DFT results

TaPt2 in Cmcm, Pt and Ta on each other's sites, charge: 0 by DFT (r2SCAN) → total energy change on exchanging the positions of two nearby atoms 2.99 eV
ScAu in Pm-3m, Au and Sc on each other's sites, charge: 0 by DFT (r2SCAN) → total energy change on exchanging the positions of two nearby atoms 1.99 eV